MS-B86bl predicts that W<sub>3</sub>Ag<sub>2</sub>Ni (space group P4/mmm) has a unit cell volume (Z = 1) of 90.16 Å³.

GFN1-xTB (tight binding) predicts that ordered Sn<sub>0.25</sub>Si<sub>0.25</sub>Ge<sub>0.5</sub> (space group P31m) has a cell volume V of 307.6 Å³ and a number of atoms in the cell of 12.

PBE+U predicts that PbCrF5 (space group P21/c) has a cell volume V (Z = 4) of 468.2 Å³ and a volume per atom of 16.72 Å³.

rev-vdW-DF2 predicts that Ge2TiCl7F (space group Cm) has a conventional cell volume of 538.2 Å³, a number of atoms in the cell of 22 and a volume per atom of 24.46 Å³.

PBE predicts that bcc barium metal has a unit cell volume (2 atoms) of 127.2 Å³.

EAM (force field) gives NiAgCu2 (space group R-3m) a unit cell volume (hexagonal axes) of 160.4 Å³, a number of formula units Z of 3 and a volume per atom of 13.36 Å³.

HSE06 predicts that Cu<sub>2</sub>Co<sub>2</sub>PtNi (space group P4/mmm) has a volume of the unit cell (6 atoms) of 77.73 Å³.

PBEsol predicts that Rh<sub>4</sub>AuMg<sub>3</sub> (space group I4<sub>1</sub>/amd) has a unit cell volume of 472.1 Å³ and a number of formula units Z of 4.

r2SCAN gives GdPuMn2As2O2 (space group P4mm) a unit cell volume (8 atoms) of 141.8 Å³ and a volume per atom of 17.72 Å³.

SevenNet-l3i5 (machine-learned potential) gives ZrNiCuSi<sub>2</sub> (space group I-4m2) a unit cell volume of 141.6 Å³ and a number of formula units Z of 2.

vdW-DF3-opt2 gives Sn<sub>4</sub>As<sub>3</sub> (space group R-3m) a unit cell volume (hexagonal axes, Z = 3) of 535.5 Å³.

PBEsol predicts that ReAlSi (space group I4mm) has a cell volume V (Z = 2) of 80.46 Å³.

r2SCAN predicts that TiPd<sub>2</sub>NiGe<sub>2</sub> (space group P-4m2) has a unit cell volume of 90.59 Å³, a number of formula units Z of 1 and a volume per atom of 15.10 Å³.

r2SCAN gives TlAsO<sub>2</sub> (space group Pbcm) a conventional cell volume of 302.4 Å³ and a number of atoms in the cell of 16.

r2SCAN predicts that ZrMnGa (space group Amm2) has a unit cell volume (24 atoms) of 406.6 Å³.

r2SCAN predicts that ordered Ba<sub>0.5</sub>Sr<sub>0.5</sub>TiO<sub>3</sub> (space group Fm-3m) has a unit-cell volume (40 atoms) of 494.0 Å³ and a volume per atom of 12.35 Å³.